First-principles data

CuAl2-type NiTa2 was studied in SCAN+rVV10, where its unit-cell volume (Z = 4) equals 181.0 Å³.
Within r2SCAN+rVV10, Ba2CuS2Cl2 (I4/mmm) is found to have a unit-cell volume (Z = 2) of 357.4 Å³.
Within r2SCAN meta-GGA, YSc2In3N6 (C2/m) is found to have a unit-cell volume (Z = 2) of 302.7 Å³ and a volume per atom of 12.61 Å³.
Within r2SCAN+U, Cu3MnP4O16 (Pm) is found to have a unit-cell volume (24 atoms) of 301.9 Å³ and a volume per atom of 12.58 Å³.
Hg2GeSnBi4 (I-4) was studied in PET-OMAD-S (machine-learned potential), where its unit-cell volume equals 576.9 Å³ and its number of formula units Z equals 2.
Within PBE+D3(BJ), Ga3InSe3S (P3m1) is found to have a unit-cell volume (8 atoms) of 198.2 Å³.
Within r2SCAN+rVV10, Ga5FeLa (P4/mmm) (remark: not the ground state; doubtful) is found to have a unit-cell volume (7 atoms) of 128.8 Å³.
Within r2SCAN meta-GGA, Al3WO6 (R32) is found to have a unit-cell volume (hexagonal axes, 60 atoms) of 552.6 Å³ and a volume per atom of 9.210 Å³.
Within r2SCAN meta-GGA, Be6NiCo (P4/mmm) is found to have a unit-cell volume (8 atoms) of 66.64 Å³.
Within AM05, RhIrMo6 (Pm-3) is found to have a unit-cell volume (Z = 1) of 119.3 Å³.
Co4FeGe3 (Im-3m) was studied in r2SCAN meta-GGA, where its unit-cell volume equals 188.8 Å³ and its number of atoms in the cell equals 16.
Si9C7 (P3m1) was studied in rev-vdW-DF2, where its unit-cell volume equals 185.3 Å³, its number of atoms in the cell equals 16 and its volume per atom equals 11.58 Å³.
C15 Laves phase Rh2Ba was studied in r2SCAN meta-GGA, where its unit-cell volume (24 atoms) equals 486.5 Å³.
Within r2SCAN meta-GGA, Ga6PAs2Sb3 (P3m1) is found to have a unit-cell volume (Z = 1) of 304.0 Å³.
Within MACE-MPA-0 (machine-learned potential), AlNi4Ti (F-43m) is found to have a unit-cell volume (Z = 4) of 295.7 Å³.
ZnCaO2 (Cmcm) was studied in r2SCAN meta-GGA, where its unit-cell volume equals 197.5 Å³, its number of atoms in the cell equals 16 and its volume per atom equals 12.34 Å³.
Fe4TbP12 (Im-3) was studied in r2SCAN meta-GGA, where its unit-cell volume equals 466.8 Å³ and its number of formula units Z equals 2.
rhombohedral double perovskite TaBiBa2O6 was studied in DFT (PBE), where its unit-cell volume (hexagonal axes, Z = 3) equals 486.0 Å³ and its volume per atom equals 16.20 Å³.
Ti6CN (C2/m) was studied in r2SCAN meta-GGA, where its unit-cell volume (Z = 2) equals 227.7 Å³.
Cd2SSe (Fddd) was studied in HSE06 hybrid DFT, where its unit-cell volume equals 693.4 Å³, its number of atoms in the cell equals 32 and its volume per atom equals 21.67 Å³.
InZn2Sr (R3m) was studied in r2SCAN+SOC, where its unit-cell volume (hexagonal axes) equals 300.9 Å³ and its number of formula units Z equals 3.
Within DFT (PBEsol), Au3AsS4 (Pmn21) is found to have a unit-cell volume of 381.6 Å³, a number of atoms in the cell of 16 and a volume per atom of 23.85 Å³.
Within r2SCAN meta-GGA, Y2MnFe3Al4C2 (Fmmm) is found to have a unit-cell volume of 655.4 Å³, a number of formula units Z of 4 and a volume per atom of 13.65 Å³.
Within DFT (PBEsol), Mg2CdZnO4 (P4mm) is found to have a unit-cell volume of 84.70 Å³, a number of formula units Z of 1 and a volume per atom of 10.59 Å³.
Within r2SCAN meta-GGA, La2Pt3GaSi4 (Ibam) is found to have a unit-cell volume of 734.0 Å³ and a number of atoms in the cell of 40.
Within DFT (PBEsol), Mg2HgSTe2 (P3m1) is found to have a unit-cell volume of 179.5 Å³ and a number of atoms in the cell of 6.
gamma-Y2Si2O7 (P21/c) was studied in MACE-MPA-0+D3(BJ) (machine-learned potential), where its unit-cell volume (22 atoms) equals 287.4 Å³.
Within DFT (PBEsol), In2ScGaN4 (R-3m) is found to have a unit-cell volume (hexagonal axes, 24 atoms) of 274.9 Å³.
Within MS1, Cr3C (Immm) is found to have a unit-cell volume of 80.69 Å³ and a number of formula units Z of 2.
Within AM05, fcc nickel is found to have a unit-cell volume of 41.30 Å³ and a number of atoms in the cell of 4.
Within TM, Cu3Au-type Ir3Ti is found to have a unit-cell volume (Z = 1) of 56.66 Å³.
Within r2SCAN meta-GGA, AlGa4N2P3 (Cm) is found to have a unit-cell volume (Z = 2) of 330.8 Å³.